At the HSE06 level, As2MgSn2 in C2/m shows a volume of the conventional unit cell (10 atoms) of 240.9 Å³ and a volume per atom of 24.09 Å³.
At the PBEsol level, GeIrLa in I41md shows a volume of the conventional unit cell of 265.1 Å³, a number of atoms in the cell of 12 and a volume per atom of 22.09 Å³.
According to HSE06, Ge2La2Sc in Immm has a volume of the conventional unit cell of 264.1 Å³, a number of formula units Z of 2 and a volume per atom of 26.41 Å³.
According to r2SCAN, CNiY in P4/mmm has a volume of the conventional unit cell of 45.81 Å³ and a number of formula units Z of 1.